DFT results

compound  space group  method  shortest interatomic contact [angstrom]
Ca2Ag3In2  C2/m  DFT-r2SCAN  2.830